DFT results

When rhombohedral GaSe2V in R-3m is calculated with PBEsol+DMFT, the Sommerfeld coefficient γ is 7.296 mJ/(mol K²).